First-principles data

[DFT-r2SCAN] Ba₃ZnIrO₆ (C2/c): bulk over shear modulus = 4.00, longitudinal sound speed = 4.19 km/s, transverse sound speed = 1.82 km/s, mean sound speed = 2.05 km/s, Debye temperature = 245 K, minimum lattice thermal conductivity = 0.70 W/(m K)
[DFT-r2SCAN] delafossite silver aluminate (R-3m): bulk over shear modulus = 2.77, longitudinal sound speed = 6.41 km/s, transverse sound speed = 3.16 km/s, mean sound speed = 3.55 km/s, Debye temperature = 475 K, minimum lattice thermal conductivity = 1.4 W/(m K)
[DFT-r2SCAN] Zr₅Mn₄Zn (P4/mmm) (remark: metallic, and in good metals electrons carry most of the heat): bulk over shear modulus = 1.79, longitudinal sound speed = 4.88 km/s, transverse sound speed = 2.76 km/s, mean sound speed = 3.07 km/s, Debye temperature = 344 K, minimum lattice thermal conductivity = 0.82 W/(m K)
[DFT-r2SCAN] TiNb₂Ru₅B₂ (P4/mbm) (remark: metallic, and in good metals electrons carry most of the heat): bulk over shear modulus = 1.77, longitudinal sound speed = 7.08 km/s, transverse sound speed = 4.02 km/s, mean sound speed = 4.47 km/s, Debye temperature = 566 K, minimum lattice thermal conductivity = 1.5 W/(m K)
[DFT-r2SCAN] CsNp(SO₄)₂ (P2₁/c): bulk over shear modulus = 1.96, longitudinal sound speed = 3.25 km/s, transverse sound speed = 1.79 km/s, mean sound speed = 2.00 km/s, Debye temperature = 239 K, minimum lattice thermal conductivity = 0.61 W/(m K)
[DFT-r2SCAN] Hf₂IrGe₂ (P4/mbm) (remark: metallic, and in good metals electrons carry most of the heat): bulk over shear modulus = 1.96, longitudinal sound speed = 4.74 km/s, transverse sound speed = 2.61 km/s, mean sound speed = 2.91 km/s, Debye temperature = 336 K, minimum lattice thermal conductivity = 0.84 W/(m K)
[r²SCAN+U] BaNi₂V₂O₈ (barium nickel vanadate) (R-3): bulk over shear modulus = 1.68, longitudinal sound speed = 5.29 km/s, transverse sound speed = 3.04 km/s, mean sound speed = 3.38 km/s, Debye temperature = 432 K, minimum lattice thermal conductivity = 1.2 W/(m K)
[DFT-r2SCAN] CaSnV₂O₈ (C2/m): bulk over shear modulus = 1.72, longitudinal sound speed = 5.59 km/s, transverse sound speed = 3.20 km/s, mean sound speed = 3.55 km/s, Debye temperature = 438 K, minimum lattice thermal conductivity = 1.1 W/(m K)
[DFT-r2SCAN] SrCu₂SeS (Cmcm): bulk over shear modulus = 2.23, longitudinal sound speed = 4.46 km/s, transverse sound speed = 2.36 km/s, mean sound speed = 2.64 km/s, Debye temperature = 293 K, minimum lattice thermal conductivity = 0.71 W/(m K)
[DFT-r2SCAN] La₂YAg₆ (P6/mmm) (remark: metallic, and in good metals electrons carry most of the heat): bulk over shear modulus = 3.60, longitudinal sound speed = 3.28 km/s, transverse sound speed = 1.48 km/s, mean sound speed = 1.67 km/s, Debye temperature = 173 K, minimum lattice thermal conductivity = 0.42 W/(m K)
[DFT-r2SCAN] Sc6ZrAl (Cmmm) (remark: metallic, and in good metals electrons carry most of the heat): bulk over shear modulus = 2.40, longitudinal sound speed = 5.29 km/s, transverse sound speed = 2.73 km/s, mean sound speed = 3.06 km/s, Debye temperature = 319 K, minimum lattice thermal conductivity = 0.73 W/(m K)
[DFT-r2SCAN] FeZn₂ (I4₁/amd) (remark: metallic, and in good metals electrons carry most of the heat): bulk over shear modulus = 2.92, longitudinal sound speed = 4.76 km/s, transverse sound speed = 2.31 km/s, mean sound speed = 2.59 km/s, Debye temperature = 329 K, minimum lattice thermal conductivity = 0.94 W/(m K)